r2SCAN gives ScMg5 (C2/m) a smallest magnesium–magnesium separation d_min of 3.05 Å and a nearest-neighbour Sc–Mg distance of 3.11 Å.

r2SCAN gives CoMnS4 (P2_1/c) a smallest sulfur–sulfur separation d_min of 2.21 Å, a nearest-neighbour Mn–S distance of 2.26 Å and a nearest-neighbour Co–S distance of 2.29 Å.

r2SCAN gives Cu3Pt7 (C2/m) a nearest-neighbour Pt–Cu distance of 2.66 Å and a smallest platinum–platinum separation d_min of 2.70 Å.

r2SCAN predicts that C2PS3Sc6 (C2/m) has a nearest-neighbour Sc–C distance of 2.36 Å, a nearest-neighbour Sc–P distance of 2.55 Å and a nearest-neighbour Sc–S distance of 2.55 Å.

r2SCAN+rVV10 gives BiNa2SbSe4 (I-4m2) a nearest-neighbour Sb–Se distance of 2.85 Å, a nearest-neighbour Bi–Se distance of 2.91 Å and a nearest-neighbour Na–Se distance of 2.91 Å.

r2SCAN predicts that AuFe2Ni6 (C2/m) has a smallest nickel–nickel separation d_min of 2.41 Å, a nearest-neighbour Fe–Ni distance of 2.43 Å and a nearest-neighbour Ni–Au distance of 2.57 Å.

r2SCAN predicts that Cu6SiZn3 (P2_1/m) has a nearest-neighbour Cu–Si distance of 2.42 Å and a nearest-neighbour Cu–Zn distance of 2.51 Å.

r2SCAN gives NbRu5Sc4 (P4/mmm) a nearest-neighbour Nb–Ru distance of 2.70 Å and a nearest-neighbour Sc–Ru distance of 2.72 Å.